Computed values

## BaF₈Na₂U (space group P1, #1)
r²SCAN+U results
E_f: -3.74 eV per atom

## TaNb (space group Fd-3m)
DFT (r2SCAN) results
electronic density of states at the Fermi level N(E_F): 1.32 per eV per atom

## BEu₂IN₂ (space group R3̄m, #166)
r²SCAN shifted to the HSE06 gap results
calculated optical absorption onset relative to E_g: 0.41 eV
absorption threshold for vertical transitions at α = 10 μm⁻¹: 2.50 eV
direct contribution to the absorption coefficient at 589 nm: 0.81 per μm
ideal solar conversion efficiency of a 0.5 micron thick PV cell without phonon-assisted absorption: 17.7 %

## Pd₄ZnZr₅ (space group P4/mmm, #123)
DFT (r2SCAN) results
mean atomic volume: 18.5 Å^3/atom

## Li11CuMo6O24 (space group P1)
hybrid DFT (HSE06) results
mean atomic volume: 13.7 Å^3/atom

## TaVNiIr (space group Pmmm)
DFT (r2SCAN) results
absolute local spin moment on V including SOC: 0.96 μB

## Sb₂Se₃ (antimony(III) selenide) (space group R3̄c, #167)
HSE06 + spin-orbit coupling results
undoped Seebeck coefficient at room temperature: -37 μV K⁻¹
undoped Seebeck coefficient at 600 K: -22 μV K⁻¹
undoped Seebeck coefficient at 900 K: -13 μV K⁻¹

## F₆Li₂MgV (space group R3, #146)
r²SCAN+U results
V local moment: 2.28 μB